Computed values

cubic Ta3TiC4 (Pm-3m, cubic), partner: Zn(0001)
functional: a learned potential, on a structure that it relaxed and DFT didn't
work of adhesion to Zn(0001) by a learned potential, on a structure that it relaxed and DFT didn't: 1.46 J/m²
wetting ratio with Zn(0001) by a learned potential, on a structure that it relaxed and DFT didn't: 1.212